Calculated properties

When Ba3AlO4F (I4/mcm) is calculated with HSE06 hybrid DFT, the volume of the unit cell is 600.3 Å³ and the number of atoms in the cell is 36.
We ran r2SCAN meta-GGA on ordered V$_{3}$Ge$_{0.5}$Si$_{0.5}$ (No. 200) and found that its volume of the unit cell is 104.2 Å³ and its number of atoms in the cell is 8.
When CrGeSbO$_{6}$ (No. 102) is calculated with r2SCAN+U, the conventional cell volume (18 atoms) is 185.0 Å³.
When CuAlO2 (Pna21) is calculated with AM05, the cell volume (Z = 4) is 174.1 Å³.
When Bi$_{4}$Rh$_{3}$CoP$_{4}$ (No. 1) is calculated with DFT (PBEsol), the conventional cell volume (Z = 1) is 226.5 Å³.
We ran PET-OMAD-S (machine-learned potential) on ordered GaSn$_{0.75}$Si$_{0.25}$ (No. 121) and found that its volume of the conventional unit cell (16 atoms) is 338.6 Å³ and its volume per atom is 21.16 Å³.
We ran DFT (PBEsol) on TaHf (No. 221) and found that its volume of the unit cell is 38.53 Å³ and its number of atoms in the cell is 2.
We ran r2SCAN+rVV10 on ordered Ba$_{0.5}$Sr$_{0.5}$Li$_{2}$ (No. 71) and found that its volume of the conventional unit cell is 435.0 Å³ and its number of atoms in the cell is 12.
We ran DFT (PBEsol) on Mg2Hg4Se3S3 (P1) and found that its volume of the unit cell is 312.4 Å³ and its number of formula units Z is 1.
We ran r2SCAN+rVV10 on BiHg4Se2Cl5 (P21/c) and found that its conventional cell volume (Z = 4) is 1382 Å³ and its volume per atom is 28.80 Å³.
When Pt$_{3}$Se$_{2}$ (No. 155) is calculated with HSEsol, the unit cell volume (hexagonal axes, 15 atoms) is 272.0 Å³.
We ran r2SCAN+D3(BJ) on As$_{4}$Se$_{3}$ (No. 166) and found that its cell volume V (hexagonal axes) is 479.7 Å³, its number of formula units Z is 3 and its volume per atom is 22.84 Å³.